Q: What does r2SCAN give for PdAuO2 (space group P63/mmc, hexagonal)?
A: The Pd 4d partial density of states at the Fermi level per eV per Pd atom is 0.56, the Au 5d partial density of states at the Fermi level per eV per Au atom is 0.11 and the O 2p partial density of states at the Fermi level per eV per O atom is 0.27.

Task: estimate the TASK result for RbK2Cu3Sb2 (space group R-3m) (on the lattice of RbK2Cu3As2).
Answer: calculated electronic band gap 1.51 eV

Q: What does r2SCAN with HSE06 band edges give for an O-site vacancy in ZnMo2O7 (space group P21, monoclinic) (site 2a at 0.25 0.79 0.41, in the growth that favours it most) (remark: From another starting structure this defect rearranged the whole cell, so a lower form exists, its energies are upper limits, and its levels may be wrong)?
A: The formation energy (E_F = E_g/2) is 1.38 eV.

Task: estimate the r2SCAN result for SrCaZn2Si2 (space group P-3m1, trigonal) (remark: metallic, and in good metals electrons carry most of the heat).
Answer: Pugh's ductility index (B/G) 1.25, longitudinal elastic wave velocity (v_l) 5.53 km s⁻¹, shear wave velocity 3.45 km s⁻¹, average sound speed v_avg 3.80 km s⁻¹, θ_D 401 K and theoretical minimum κ_L 0.87 W m⁻¹ K⁻¹

Task: estimate the r2SCAN result for Ba2Pb3O8 (space group C2/m, monoclinic).
Answer: convex hull distance ΔE_hull 2 meV/atom, cohesive energy 4.40 eV/atom, density 7.37 g/cm^3 and formation energy with SOC -1.637 eV/atom

Q: What does r2SCAN give for BiAlCrO6 (space group P42nm) (at 300 K)?
A: The 50% thermal conductivity accumulation frequency is 73 cm⁻¹ and the 90% thermal conductivity accumulation frequency is 221 cm⁻¹.

Q: What does r2SCAN+rVV10 give for monoclinic Ga2O3(100)/Te(10-10)?
A: The work of separation per unit area is 0.333 J/m^2, the shortest film–substrate distance is 3.13 Å and the dipole-induced potential shift at the interface is -0.0714 eV.

Task: estimate the r2SCAN+rVV10 result for Si-B-Al-O glass (cation ratio Si:B:Al = 62:31:7) (remark: a learned potential made the glass).
Answer: harmonic phonon specific heat at 500 K 1.03 J/g·K and harmonic phonon specific heat at 600 K 1.11 J/g·K

Q: What does r2SCAN+rVV10 give for C8H4BrNO3 (space group Pna21, orthorhombic)?
A: The splitting of the top two valence bands is 0.00 eV.

Q: What does r2SCAN+rVV10 give for germanium-silicon-selenium glass (39 at.% Ge, 17 at.% Si and 44 at.% Se) (remark: a learned potential made the glass)?
A: The clamped-ion relative permittivity is 9.57 and the zero-frequency dielectric constant is 14.2.

Task: estimate the r2SCAN result for a neutral W vacancy in WPt6Cu5 (space group Cmmm) (W-rich).
Answer: formation energy before relaxation 1.38 eV and ΔM_net 0.0 μ_B

Task: estimate the LDA result for Mo3WTe8 (space group Imm2) (-1.6% uniaxial strain along [100]) (remark: doubtful).
Answer: hole effective mass m_h* harmonically averaged over directions 1.502 m_e

Task: estimate the r2SCAN+rVV10 result for Im-3m Na(110) on P63/mmc Mo2GaC(0001).
Answer: work of separation per unit area 1.47 J/m^2, shortest film–substrate distance 2.99 Å and contact potential difference Φ(film) − Φ(substrate) -1.86 eV

Task: estimate the r2SCAN+rVV10 result for Nb3SBr7 (space group P3m1, trigonal).
Answer: Pugh's ductility index (B/G) 1.68, longitudinal elastic wave velocity (v_l) 3.40 km s⁻¹, shear wave velocity 1.96 km s⁻¹, average sound speed v_avg 2.18 km s⁻¹, θ_D 221 K and theoretical minimum κ_L 0.47 W m⁻¹ K⁻¹

Task: estimate the HSE06 result for TiV(PO4)2 (space group P1, triclinic).
Answer: calculated electronic band gap 1.66 eV

Q: What does r2SCAN give for CuFe2InSe4 (space group I-42m)?
A: The single-crystal elastic constant C11 is 74.0 GPa, the single-crystal elastic constant C12 is 55.9 GPa, the single-crystal elastic constant C13 is 52.2 GPa, the single-crystal elastic constant C33 is 81.3 GPa, the single-crystal elastic constant C44 is 31.3 GPa and the single-crystal elastic constant C66 is 29.2 GPa.